Q: What does GGA-PBEsol give for AuPt2Zn (I-4m2) (-2% biaxial strain in the (001) plane)?
A: The density of electronic states g(E) within roughly 0.2 eV on either side of the Fermi level is 0.680 states/eV per atom, the avg. Fermi velocity vF is 3.893 10⁵ m/s, the strain energy Es is 6.391 meV per atom and the average in-plane normal stress (+ tensile, − compressive) is -3.442 GPa.

Q: What does r²SCAN give for V5Cr4 (No. 139)?
A: The mean net atomic charge of V from Bader analysis is 0.32 e and the mean net atomic charge of Cr from Bader analysis is -0.40 e.

Task: estimate the r²SCAN with spin-orbit coupling result for chalcopyrite cadmium silicon arsenide.
Answer: r2SCAN valence-band split-off energy 0.294 eV, valence-band-edge spin splitting calculated with r²SCAN 10 meV, VBM k-linear spin-splitting strength (r2SCAN+SOC) 0.34 eV Å, Rashba contribution to the spin texture at the valence band edge (r2SCAN) 0.00 % and proportion of spin along one axis at the top of the valence band (r2SCAN meta-GGA) 50 %

Task: estimate the r²SCAN result for Hf5Fe6Al (No. 71).
Answer: unscreened plasma energy of the conduction electrons 3.34 eV, minimum Drude plasma frequency over polarization directions 3.06 eV, ħω of the lowest plasmon 18.94 eV, total solar absorptance of an opaque surface 49 %, fraction of daylight transmitted by a 10-nm-thick film 19 % and width of the photon-energy range with hyperbolic dispersion 0.00 eV

Task: estimate the r²SCAN+rVV10 result for CsNa2Bi (No. 164).
Answer: ΔHf -0.51 eV per atom

Q: What does HSE give for CaTiGeO5 (C2/c)?
A: The electronic part of the relative permittivity (εel) is 3.99, the refractive index n is 2.00, the birefringence Δn is 0.171, the reflectivity below the band gap is 0.111 and the electronic polarizability is 11.5 Å³ per formula unit.

Task: estimate the r²SCAN+rVV10 result for Pnnm CuSe2(101) on Pbcn MgTe2O5(110) (remark: this method failed a lab check: work of separation).
Answer: interface separation energy 0.374 J/m2

Q: What does r²SCAN with HSE06 band edges give for Si on Ga's site in Ca3Ga2N4 (C2/c)?
A: The transition level ε(-/+) measured from the VBM is 3.04 eV and the transition level ε(-/+) measured down from the CBM is 0.14 eV.

Task: estimate the GGA-PBEsol result for Na2TlBr3 (No. 71).
Answer: minimum optical phonon frequency ω_min at the Γ point (imaginary modes negative) 36.13 1/cm, direction-averaged optical dielectric constant 3.766 and polarization-averaged long-wavelength refractive index 1.941

Q: What does r²SCAN give for ScZrMn3Co (No. 36)?
A: The B0 is 88 GPa.

Q: What does r²SCAN+U give for MnInBO5 (C2/c)?
A: The density is 5.73 g/cm^3 and the energy above the lowest-energy combination of other phases is 86 meV per atom.

Q: What does r²SCAN0 give for Rb3YF6 (P21/c)?
A: The low-frequency dielectric constant is 7.8.

Task: estimate the r²SCAN result for Na4MgSi2Se6 (No. 5).
Answer: electric field gradient Vzz at Mg 0.23 ×10²¹ V/m², ηQ(Mg) 0.43, magnitude of the Mg quadrupole coupling constant 1.10 MHz, highest nuclear quadrupole resonance frequency of magnesium 0.319 MHz, electric field gradient Vzz at Si -3.32 ×10²¹ V/m² and ηQ(Si) 0.07

Q: What does r²SCAN give for YGe2 (Cmcm)?
A: The density is 6.03 g/cm^3, the energy above the lowest-energy combination of other phases is 33 meV per atom, the cohesion energy is 4.61 eV per atom and the total DOS at the Fermi energy is 0.43 per eV per atom.

Q: What does r²SCAN give for Pt3Zn2Ga (No. 164)?
A: The width of the photon-energy range with hyperbolic dispersion is 0.00 eV and the average interband ε₂ between 800 and 2500 nm is 10.

Q: What does HSE06+D3(BJ) give for BeZnS2 (P-4m2) (at 6 GPa)?
A: The computed minimum direct band gap is 4.056 eV.

Q: What does r²SCAN give for Pd9AuSn2 (P4/mmm)?
A: The electric field gradient Vzz at Sn is -2.07 ×10²¹ V/m² and the ηQ(Sn) is 0.00.

Task: estimate the r²SCAN+rVV10 result for CuSBr (P-3m1).
Answer: electric field gradient Vzz at Cu -0.41 ×10²¹ V/m², ηQ(Cu) 0.02, magnitude of the Cu quadrupole coupling constant 2.20 MHz, highest nuclear quadrupole resonance frequency of copper 1.10 MHz, electric field gradient Vzz at S 15.1 ×10²¹ V/m² and ηQ(S) 0.00

Q: What does r²SCAN give for AcZrSbO6 (P-31c)?
A: The electric field gradient Vzz at Sb is 0.96 ×10²¹ V/m², the ηQ(Sb) is 0.00, the magnitude of the Sb quadrupole coupling constant is 12.6 MHz, the highest nuclear quadrupole resonance frequency of antimony is 3.78 MHz, the electric field gradient Vzz at O is 6.90 ×10²¹ V/m² and the ηQ(O) is 0.21.

Task: estimate the r²SCAN with spin–orbit coupling result for Ba4SnAs4 (No. 137).
Answer: spin splitting of the valence band 0.00 meV, valence-band spin-splitting strength αv 0.00 eV Å, energy separation of the spin-split conduction bands 0.00 meV and conduction-band spin-splitting coefficient α 0.00 eV Å

Q: What does evGW@r²SCAN give for scheelite-type yttrium arsenate?
A: The computed bandgap is 7.79 eV.

Q: What does HSE06 with spin–orbit coupling give for β-potassium ditelluride?
A: The undoped electrical conductivity over relaxation time along the a axis at 600 K is 2.4e-05 ×10¹⁸ per Ω m s, the undoped electrical conductivity over relaxation time along the a axis at 900 K is 0.0019 ×10¹⁸ per Ω m s and the intrinsic c-axis conductivity per unit relaxation time (σc/τ) at T = 600 K is 3.9e-05 ×10¹⁸ per Ω m s.

Task: estimate the M06-SX result for Al2Ga6P2Sb5As (No. 8).
Answer: computed minimum direct band gap 0.608 eV

Task: estimate the r²SCAN result for FeCo5 (No. 65).
Answer: mean net atomic charge of Fe from Bader analysis 0.27 e and mean net atomic charge of Co from Bader analysis -0.05 e